Computed values

1. TlFe₂Br₈ (space group C2/m): r²SCAN+U+rVV10 C11 20.5 GPa, C12 8.4 GPa, C13 7.8 GPa, C22 12.4 GPa, C23 6.3 GPa, C33 22.6 GPa
2. amorphous 73.4SiO₂·20.3Al₂O₃·6.3B₂O₃: r²SCAN+rVV10 (remark: a learned potential made the glass) material density 2.37 g/cm^3
3. YNi₁₂ (space group I4/mmm): r2SCAN Y atomic magnetic moment μ(Y) -0.10 Bohr magnetons
4. Ba₆Au₂Al (space group Fmmm): r²SCAN+rVV10 C11 35.0 GPa, C12 9.6 GPa, C13 13.3 GPa, C22 26.7 GPa, C23 9.6 GPa, C33 36.6 GPa